YMg5Sn6 [C2/m]; r²SCAN; D(E_F) with spin-orbit interaction 0.38 per eV per atom
KBaAu2H6 [C2/c]; r²SCAN; D(E_F) with spin-orbit interaction 0.27 per eV per atom
LiSrTlSn [R3m]; r²SCAN; D(E_F) with spin-orbit interaction 0.22 per eV per atom
Hf5Mn4Ga [P4/mmm]; r²SCAN; D(E_F) with spin-orbit interaction 0.70 per eV per atom
BaAu11Zn [C2/m]; r²SCAN; D(E_F) with spin-orbit interaction 0.30 per eV per atom
UCoGa [P-62m]; r²SCAN; D(E_F) with spin-orbit interaction 0.69 per eV per atom
SrIrAl11 [C2/m]; r²SCAN; D(E_F) with spin-orbit interaction 0.36 per eV per atom
Zr8VSn2 [Immm]; r²SCAN; D(E_F) with spin-orbit interaction 0.79 per eV per atom
LaEuTe2 [R-3m]; r2SCAN+rVV10; D(E_F) with spin-orbit interaction 0.51 per eV per atom
Sc5SbTe4 [Immm]; r2SCAN+rVV10; D(E_F) with spin-orbit interaction 0.65 per eV per atom
La14MgSn [P4/mmm]; r²SCAN; D(E_F) with spin-orbit interaction 1.03 per eV per atom
Ba5Al2Sn5 [C2/m]; r²SCAN; D(E_F) with spin-orbit interaction 0.40 per eV per atom
LaPtAl6 [P4/mmm]; r²SCAN; D(E_F) with spin-orbit interaction 0.21 per eV per atom; cohesive energy per atom with spin-orbit coupling (SOC) 4.47 eV per atom
Mn3Am2Sb4S12 [C2/m]; r²SCAN; D(E_F) with spin-orbit interaction 0.52 per eV per atom
Sc3IrIn3Ge2 [P-62m]; r²SCAN; D(E_F) with spin-orbit interaction 0.28 per eV per atom
Yb2MgReO6 [P2_1/c]; r²SCAN; D(E_F) with spin-orbit interaction 0.68 per eV per atom
Hg3PF6 [P-31m]; r²SCAN; D(E_F) with spin-orbit interaction 0.09 per eV per atom
NbSn2 [Fddd]; r²SCAN; D(E_F) with spin-orbit interaction 0.53 per eV per atom
YMgNi4Sn2 [R-3m]; r²SCAN; D(E_F) with spin-orbit interaction 0.62 per eV per atom
CrPd3Au [C2/c]; r²SCAN; D(E_F) with spin-orbit interaction 0.92 per eV per atom
YIrAl4 [Cmcm]; r²SCAN; D(E_F) with spin-orbit interaction 0.28 per eV per atom; cohesive energy per atom with spin-orbit coupling (SOC) 4.87 eV per atom
FeSnRuO6 [P42nm]; r²SCAN; D(E_F) with spin-orbit interaction 0.04 per eV per atom
Nb8Ir [Fmmm]; r²SCAN; D(E_F) with spin-orbit interaction 0.81 per eV per atom; cohesive energy per atom with spin-orbit coupling (SOC) 6.57 eV per atom
LaIrZnAl [R3m]; r²SCAN; D(E_F) with spin-orbit interaction 0.52 per eV per atom; cohesive energy per atom with spin-orbit coupling (SOC) 4.51 eV per atom
NiPd2Pt [C2/m]; r²SCAN; D(E_F) with spin-orbit interaction 0.95 per eV per atom
Ag5Au4Al2 [P2/m]; r²SCAN; D(E_F) with spin-orbit interaction 0.26 per eV per atom
CrRuIr2 [P4/mmm]; r²SCAN; D(E_F) with spin-orbit interaction 0.73 per eV per atom; cohesive energy per atom with spin-orbit coupling (SOC) 5.76 eV per atom
MgAuIn2 [Cmcm]; r²SCAN; D(E_F) with spin-orbit interaction 0.33 per eV per atom
Th5GeSb4 [I4/m]; r2SCAN+rVV10; D(E_F) with spin-orbit interaction 0.66 per eV per atom
Y6AuZn5 [Cmmm]; r²SCAN; D(E_F) with spin-orbit interaction 0.74 per eV per atom
PtGaO4 [I4_1md]; r²SCAN; D(E_F) with spin-orbit interaction 0.20 per eV per atom
Ta3Mn3N [I41md]; r²SCAN; D(E_F) with spin-orbit interaction 0.42 per eV per atom; cohesive energy per atom with spin-orbit coupling (SOC) 5.80 eV per atom